Computed values

HSE06 run on Co5PtCu6 in P-62m (remark: doubtful) finished: unit cell volume (12 atoms) = 148.1 Å³
HSE06 run on CsKIn2Pb2 in P4mm finished: unit cell volume = 233.7 Å³, number of formula units Z = 1
PBEsol run on KRb3AuICl2 in Pm finished: conventional cell volume = 306.8 Å³, number of atoms in the cell = 8
PET-OMat-S (machine-learned potential) run on CoPtCu2 in I4/mmm finished: unit cell volume (Z = 2) = 101.9 Å³
PBEsol run on Hf2ZrTiN4 in C2/m finished: conventional cell volume = 176.7 Å³, number of formula units Z = 2
r2SCAN run on CoPdNiSi6 in P3m1 finished: volume of the conventional unit cell = 123.0 Å³, number of formula units Z = 1
r2SCAN run on Ag2Fe4S7 in P21 finished: conventional cell volume (Z = 2) = 552.8 Å³
rVV10 run on wurtzite GaAs in P63mc finished: unit cell volume (Z = 2) = 95.21 Å³
r²SCAN+SOC run on Zn3Al in P6_3/mmc finished: unit-cell volume = 119.1 Å³, number of atoms in the cell = 8
r2SCAN run on ScGaAl2N4 in Cm finished: unit-cell volume = 186.5 Å³, number of atoms in the cell = 16
PBE run on Zr2Rh2BiSb in R3m finished: unit-cell volume (hexagonal axes, Z = 3) = 390.3 Å³
PBEsol run on NaPS2 in Cc finished: conventional cell volume = 357.3 Å³, number of formula units Z = 4
SCAN run on Hf2MoNi in P4/mmm finished: unit cell volume (Z = 1) = 66.31 Å³, volume per atom = 16.58 Å³
SCAN run on NaRbSe in P4/nmm finished: unit cell volume = 202.4 Å³, number of atoms in the cell = 6
r²SCAN+rVV10 run on Ca3In2Br8 in C2/m finished: unit cell volume (Z = 2) = 932.1 Å³
rVV10 run on Pb2OSe in P-4m2 finished: conventional cell volume = 99.80 Å³, number of formula units Z = 1
PET-OMat-S (machine-learned potential) run on stannite Cu2ZnSiTe4 finished: cell volume (Z = 2) = 436.2 Å³, volume per atom = 27.26 Å³
r²SCAN+rVV10 run on ZnIn2Bi in P4/mmm finished: volume of the conventional unit cell = 98.00 Å³, number of formula units Z = 1
rev-vdW-DF2 run on MoFeIrGe in F-43m (remark: not the ground state) finished: volume of the conventional unit cell = 221.0 Å³, number of formula units Z = 4, volume per atom = 13.81 Å³
r2SCAN run on RbPdH2 in Cmcm finished: unit cell volume = 325.1 Å³, number of atoms in the cell = 16
r2SCAN run on Ca4SbAsO in I4mm finished: cell volume (14 atoms) = 339.6 Å³, volume per atom = 24.26 Å³
PBEsol run on Al3Se3S in R-3m finished: unit cell volume (hexagonal axes, Z = 6) = 857.5 Å³
r2SCAN run on PrHg4Cd2 in I4/mmm finished: volume of the conventional unit cell = 329.8 Å³, number of formula units Z = 2
PBEsol run on Sr2BiVO6 in P4/mmm (remark: not the ground state) finished: cell volume = 139.3 Å³, number of atoms in the cell = 10, volume per atom = 13.93 Å³